Formula & Method & Remark & Computed electronic gap counting tail states [eV] \\
\hline
amorphous Si70Y30 oxynitride with 40% N & HSE & a learned potential made the glass & 4.321 \\
a-Si-Sc-O (cation ratio Si:Sc = 72:28) & HSE & a learned potential made the glass & 5.555 \\
amorphous Mg-doped SiO$_2$ (20 cation % Mg) & HSE & a learned potential made the glass & 5.601 \\
amorphous Sc-doped SiO$_2$ (24 cation % Sc) & r²SCAN & a learned potential made the glass & 4.195 \\